crystal & space group & case & theory & net magnetization [Bohr magnetons per atom] \\
\hline
V2Sn2S7Se & P3m1, trigonal & at the lattice parameters of Nb2Sn2S7Se & TM & 0.17 \\
K2TaVN4 & Pbca, orthorhombic & - & r2SCAN & 0.00 \\
V2MoAu & P4/mmm & - & r2SCAN & 0.00 \\
C15 EuIr2 & - & - & r2SCAN & 2.06 \\